First-principles data

LiZnTaO4 (space group No. 74) by r²SCANh => low-frequency dielectric constant 44.8
Ti3CuC (space group Pm-3m) by r2SCAN meta-GGA => reflection dip wavelength λ_dip 450 nm, reflectivity at the dip 46 %
CaFe3PtSb12 (space group No. 148), temperature: 300 by Boltzmann equation in PET-MAD, on a structure that the potential relaxed and DFT didn't => relative coherence contribution to the lattice thermal conductivity at 300 K (BTE, machine-learned potential) 5.08 %, fractional four-phonon scattering rate Γ4/Γ_tot of heat-carrying phonons at 300 K from the Boltzmann transport equation (BTE) using an ML interatomic potential 8.6 %, cutoff MFP giving half of the total lattice thermal conductivity at 300 K by the BTE with a machine-learned force field 70.7 nm, phonon thermal conductivity along a at 300 K from the BTE with MLIP force constants 4.00 W m-1 K-1, lattice thermal conductivity along the b axis at 300 K from the Boltzmann transport equation with a machine-learning potential 4.00 W m-1 K-1, lattice thermal conductivity along [001] at 300 K obtained by solving the BTE with MLIP force constants 4.51 W m-1 K-1
Co5Si3 (space group No. 193) by r2SCAN meta-GGA => magnetisation μ0M 0.63 T, degree of spin polarisation at the Fermi energy -53 %